First-principles data

r2SCAN+rVV10 gives TcNa₂I₆ in #148 a unit cell volume (hexagonal axes, Z = 3) of 917.5 Å³.

r2SCAN+rVV10 predicts that PtY₂Se₅ in #55 has a unit cell volume of 353.9 Å³ and a number of formula units Z of 2.

r2SCAN+rVV10 gives Pt₂Tl₂O₇ in #227 a unit cell volume of 1047 Å³ and a number of atoms in the cell of 88.

MEAM (force field) gives L12 PdCu3 in Pm-3m a unit cell volume of 48.19 Å³ and a number of formula units Z of 1.

PET-OMAD-S (machine-learned potential) gives Ga₂Os in #70 a unit cell volume of 336.6 Å³, a number of atoms in the cell of 24 and a volume per atom of 14.03 Å³.

r2SCAN+rVV10 predicts that Be3AsP in I212121 has a unit cell volume (Z = 4) of 277.0 Å³.

r2SCAN+SOC predicts that GaHf₂In₃Pd₆ in #65 has a unit cell volume of 414.7 Å³ and a number of atoms in the cell of 24.

r2SCAN meta-GGA gives Ni₄CaC in #191 a unit cell volume of 144.1 Å³, a number of formula units Z of 2 and a volume per atom of 12.01 Å³.

SOGGA gives Al₃Ni₃PtCo in #38 a unit cell volume (16 atoms) of 189.5 Å³ and a volume per atom of 11.84 Å³.

r2SCAN meta-GGA predicts that Al₆PtNi₅ in #65 has a unit cell volume of 293.3 Å³ and a number of atoms in the cell of 24.

PET-OMat-S (machine-learned potential) gives Ni₃FeSi₂ in #38 a unit cell volume (Z = 2) of 131.4 Å³.

r2SCAN meta-GGA gives AlBaGe in #187 a unit cell volume of 85.21 Å³ and a number of formula units Z of 1.

DFT (PBE) predicts that sodium pyrosulphate in #1 has a unit cell volume (11 atoms) of 155.1 Å³.

DFT (PBEsol) gives InGa2P2Sb in P3m1 a unit cell volume of 146.9 Å³ and a number of atoms in the cell of 6.

r2SCAN meta-GGA gives ThBaN₂ in #166 a unit cell volume (hexagonal axes) of 238.9 Å³ and a number of atoms in the cell of 12.

DFT (PBEsol) predicts that InAl₃Y₂N₆ in #1 has a unit cell volume of 160.2 Å³ and a number of atoms in the cell of 12.

PET-OMat-S (machine-learned potential) gives Al₃InAs₄ in #156 a unit cell volume of 199.6 Å³ and a number of formula units Z of 1.

DFT (PBEsol) predicts that Al₂Ga₂Sr₂Te₅S₃ in #1 has a unit cell volume of 401.6 Å³, a number of atoms in the cell of 14 and a volume per atom of 28.68 Å³.

r2SCAN meta-GGA predicts that TiU in #191 has a unit cell volume (12 atoms) of 217.4 Å³.

PET-OMAD-S (machine-learned potential) predicts that Hg₃Pd₄Ta₂ in #12 has a unit cell volume (Z = 2) of 298.5 Å³ and a volume per atom of 16.59 Å³.

DFT (PBEsol) gives Ag₃Fe in #221 (remark: not the ground state) a unit cell volume (4 atoms) of 62.92 Å³.

r2SCAN+D3(BJ) predicts that Ca2MgAsSb in Cmc21 has a unit cell volume (20 atoms) of 546.6 Å³.

r2SCAN+D4 gives ZnMgSSe in #25 a unit cell volume (4 atoms) of 89.86 Å³.

DFT-LDA gives Mn₂CaGe₂ in #139 a unit cell volume (Z = 2) of 161.2 Å³.

r2SCAN+SOC predicts that SnNbHf in #107 has a unit cell volume of 121.7 Å³ and a number of formula units Z of 2.

PBE+U gives Ga₄Pt₁₃Eu₆ in #229 a unit cell volume of 926.4 Å³, a number of formula units Z of 2 and a volume per atom of 20.14 Å³.

r2SCAN meta-GGA predicts that NiZrSc in #127 has a unit cell volume of 224.3 Å³ and a number of atoms in the cell of 12.

DFT (PBEsol) predicts that NaLaNb2O6 in P4/mmm has a unit cell volume (10 atoms) of 126.9 Å³.

CHGNet 0.3.0 (machine-learned potential) gives WYF₆ in #225 a unit cell volume (32 atoms) of 644.7 Å³.

SCAN predicts that foordite (tin niobate) has a unit cell volume of 467.3 Å³ and a number of formula units Z of 4.

r2SCAN meta-GGA gives Al₂Ti₅C₂N in #166 a unit cell volume (hexagonal axes) of 385.8 Å³ and a number of formula units Z of 3.

HSE06 hybrid DFT gives Cu₂CdSrAs₂ in #164 a unit cell volume of 119.1 Å³ and a number of formula units Z of 1.